Computed values

| Crystal | Symmetry | Theory | Result |
|---|---|---|---|
| rhombohedral Rb₃CeY₃Se₈ | No. 166 | r2SCAN+rVV10 | rubidium electric field gradient (V_zz) -4.91 ×10²¹ V/m²; electric field gradient asymmetry η at the rubidium nucleus 0.46; abs(C_Q) for Rb 15.9 MHz; position of the highest-frequency peak in the rubidium NQR spectrum 8.20 MHz; cerium electric field gradient (V_zz) 5.45 ×10²¹ V/m²; electric field gradient asymmetry η at the cerium nucleus 0.00 |
| cubic Ti₃Rh₄Al₈ | No. 225 | r²SCAN | titanium electric field gradient (V_zz) 2.63 ×10²¹ V/m²; electric field gradient asymmetry η at the titanium nucleus 0.00; abs(C_Q) for Ti 15.7 MHz; position of the highest-frequency peak in the titanium NQR spectrum 3.36 MHz |
| tetragonal V₂FePd | No. 123 | r²SCAN | vanadium electric field gradient (V_zz) 1.02 ×10²¹ V/m²; electric field gradient asymmetry η at the vanadium nucleus 0.00; abs(C_Q) for V 1.28 MHz; position of the highest-frequency peak in the vanadium NQR spectrum 0.274 MHz; iron electric field gradient (V_zz) 1.39 ×10²¹ V/m²; electric field gradient asymmetry η at the iron nucleus 0.00 |
| LiAuSn | P63/mmc | r²SCAN | lithium electric field gradient (V_zz) 0.01 ×10²¹ V/m²; tin electric field gradient (V_zz) 21.5 ×10²¹ V/m²; electric field gradient asymmetry η at the tin nucleus 0.00 |
| La4Cu6MgS10 | P-1 | r²SCAN | magnesium electric field gradient (V_zz) 1.03 ×10²¹ V/m²; electric field gradient asymmetry η at the magnesium nucleus 0.40; abs(C_Q) for Mg 4.97 MHz; position of the highest-frequency peak in the magnesium NQR spectrum 1.45 MHz |
| orthorhombic ZrCoSi₂ | No. 71 | r²SCAN | cobalt electric field gradient (V_zz) 1.46 ×10²¹ V/m²; electric field gradient asymmetry η at the cobalt nucleus 0.29; abs(C_Q) for Co 14.8 MHz; position of the highest-frequency peak in the cobalt NQR spectrum 3.15 MHz |
| tetragonal HfTi₂Fe₃ | No. 123 | r²SCAN | hafnium electric field gradient (V_zz) -2.36 ×10²¹ V/m²; electric field gradient asymmetry η at the hafnium nucleus 0.00; abs(C_Q) for Hf 192 MHz; position of the highest-frequency peak in the hafnium NQR spectrum 41.2 MHz; titanium electric field gradient (V_zz) 0.12 ×10²¹ V/m²; electric field gradient asymmetry η at the titanium nucleus 0.00 |
| Cs2YbFe(CN)6 | Fm-3m | r²SCAN | cesium electric field gradient (V_zz) 0.00 ×10²¹ V/m²; ytterbium electric field gradient (V_zz) 0.00 ×10²¹ V/m²; iron electric field gradient (V_zz) 0.00 ×10²¹ V/m²; carbon electric field gradient (V_zz) -6.33 ×10²¹ V/m²; electric field gradient asymmetry η at the carbon nucleus 0.00; nitrogen electric field gradient (V_zz) -6.01 ×10²¹ V/m² |
| monoclinic CaMg₉Ni₃ | No. 12 | r²SCAN | calcium electric field gradient (V_zz) 0.85 ×10²¹ V/m²; electric field gradient asymmetry η at the calcium nucleus 0.44; abs(C_Q) for Ca 0.837 MHz; position of the highest-frequency peak in the calcium NQR spectrum 0.176 MHz |
| orthorhombic Hf₃NiRu₂GaAl₂ | No. 38 | r²SCAN | nickel electric field gradient (V_zz) 3.93 ×10²¹ V/m²; electric field gradient asymmetry η at the nickel nucleus 0.29; abs(C_Q) for Ni 15.4 MHz; position of the highest-frequency peak in the nickel NQR spectrum 7.81 MHz; ruthenium electric field gradient (V_zz) 7.71 ×10²¹ V/m²; electric field gradient asymmetry η at the ruthenium nucleus 0.21 |
| orthorhombic FeRuIr₄ | No. 36 | r²SCAN | iron electric field gradient (V_zz) -1.88 ×10²¹ V/m²; ruthenium electric field gradient (V_zz) -1.58 ×10²¹ V/m²; abs(C_Q) for Ru 17.6 MHz |
| Ti8ON7 | Fm-3m | r²SCAN | oxygen electric field gradient (V_zz) 0.00 ×10²¹ V/m² |